{"compound": "Sn4Si3C", "space_group": "P3m1, trigonal", "method": "GFN1-xTB (tight binding)", "unit cell volume (Z = 1) [Å³]": 186.9}
{"compound": "UPb3Tl2Te6", "space_group": "C2/m, monoclinic", "method": "r²SCAN+rVV10", "conventional cell volume (24 atoms) [Å³]": 840.0}
{"compound": "Ga2Co2La", "space_group": "Fmmm, orthorhombic", "method": "r2SCAN meta-GGA", "cell volume V (Z = 4) [Å³]": 349.8}
{"compound": "Rh2Y2Sb", "space_group": "Immm, orthorhombic", "method": "PET-OMat-S (machine-learned potential)", "volume of the conventional unit cell (Z = 2) [Å³]": 213.7}
{"compound": "Ti2Ta2C3", "space_group": "C2/m", "method": "r2SCAN meta-GGA", "unit cell volume (Z = 2) [Å³]": 167.5}
{"compound": "Au4Pt", "space_group": "I4/m, tetragonal", "method": "vdW-DF", "unit cell volume [Å³]": 183.7, "number of formula units Z": 2, "volume per atom [Å³]": 18.37}
{"compound": "ReNbS3Se", "space_group": "P3m1, trigonal", "method": "rVV10", "unit cell volume (6 atoms) [Å³]": 117.8}
{"compound": "Ba4KSb3O", "space_group": "I4/mcm, tetragonal", "method": "MACE-MPA-0 (machine-learned potential)", "unit cell volume [Å³]": 1311, "number of formula units Z": 4}